Crystal	Symmetry	Case	Functional	Maximum first-shell bond length around aluminum [angstrom]	out-of-plane strain ε_⊥ for the (010) orientation [%]
AlLa2Si	Amm2	-4.5% equibiaxial strain in (010)	DFT-r2SCAN	2.559	3.743